Simulation summary

## Zr4GaSi (P4/mcc)
DFT (r2SCAN) results
reflectance at 450 nm: 49 %
reflectance at 550 nm: 49 %
reflectance at 633 nm: 51 %
reflectance at 650 nm: 50 %

## tetragonal LaTi2Ga4 (#139)
DFT (r2SCAN) results
largest spin magnetic moment in an atom-centered sphere: 0.97 Bohr magnetons

## Ba3Pt8Zn (R3m)
DFT (r2SCAN) results
number of electrons in occupied 5p states per Ba atom: 6.0
DOS-weighted average of E − E_F over occupied Ba 5p states: -12.94 eV
number of electrons in occupied 5d states per Pt atom: 9.1
DOS-weighted average of E − E_F over occupied Pt 5d states: -2.78 eV
number of electrons in occupied 3d states per Zn atom: 10
DOS-weighted average of E − E_F over occupied Zn 3d states: -6.99 eV

## rhombohedral ordered Hf0.75Zr0.25S2 (#166), +2.4% uniaxial strain along [1-100]
rev-vdW-DF2 results
harmonic average of the effective mass of holes over crystal directions: 0.791 m_0
strain energy per atom: 5.015 meV per atom
tension-positive uniaxial stress: 3.029 GPa

## BaLaAuTe3 (Cmcm), Mn substituting for Au, 1 in 6
HSEsol results
calculated maximum gap around the Fermi energy: 1.127 eV
cell spin magnetic moment: 4 Bohr magnetons
maximum site-projected spin moment: 4.490 Bohr magnetons

## hexagonal Sc3RuIn3Ge2 (#189)
DFT (r2SCAN) results
number of electrons in occupied 5p states per In atom: 2.2
DOS-weighted average of E − E_F over occupied In 5p states: -3.57 eV
number of electrons in occupied 4s states per Ge atom: 1.3
DOS-weighted average of E − E_F over occupied Ge 4s states: -9.04 eV
number of electrons in occupied 4p states per Ge atom: 3.3
DOS-weighted average of E − E_F over occupied Ge 4p states: -3.07 eV

## stannite Cu2HgSiTe4
DFT (PBEsol) results
mean atomic volume: 27.3 Å³ per atom

## Ta2O5-doped TiO2 glass (14.3 mol% Ta2O5)
r2SCAN+rVV10 results
remark: a learned potential made the glass
site-averaged O Born charge: -2.62 e
site-averaged Ta Born charge: 6.52 e
site-averaged Ti Born charge: 5.29 e

## SnIrSe3 (P21/m)
r2SCAN+rVV10 results
number of electrons in occupied 5s states per Sn atom: 1.6
DOS-weighted average of E − E_F over occupied Sn 5s states: -6.46 eV
number of electrons in occupied 5p states per Sn atom: 2.0
number of electrons in occupied 5d states per Ir atom: 7.7
DOS-weighted average of E − E_F over occupied Ir 5d states: -2.74 eV
number of electrons in occupied 4p states per Se atom: 4.3

## monoclinic FrAsBrF3 (#12)
DFT (r2SCAN) results
mean atomic volume: 24.7 Å³ per atom

## Mg5Ni (P-62m), Co substituting for Ni, 1 in 6
HSE12 results
density of electronic states g(E) within roughly 0.4 eV on either side of the Fermi level: 0.295 states/eV per atom
spin polarisation near the Fermi level: 0.07 %
maximum site-projected spin moment: 2.104 Bohr magnetons

## triclinic C9H11N3S2 (#2)
r2SCAN+rVV10 results
number of electrons in occupied 2p states per C atom: 2.8
C 2p-band center vs. VBM (occupied states): -5.08 eV
number of electrons in occupied 1s states per H atom: 0.6
H 1s-band center vs. VBM (occupied states): -5.65 eV
number of electrons in occupied 2p states per N atom: 3.4
N 2p-band center vs. VBM (occupied states): -4.66 eV

## tetragonal KMnO2 (#122)
DFT (r2SCAN) results
formation energy: -1.88 eV/atom

## YRuRh2Ga4 (R-3m)
DFT (r2SCAN) results
product of resistivity and electron mean free path along the least favourable axis: 73.6 ×10⁻¹⁶ Ω m²

## trigonal YMg4Al7C8(11-20) surface (#156)
DFT (r2SCAN) results
surface formation energy: 2.15 J m⁻²

## KAlTe2 (P42/m), +1.5% biaxial strain in the (001) plane
hybrid DFT (HSE06) results
ε_zz (z normal to the (001) plane): -0.275 %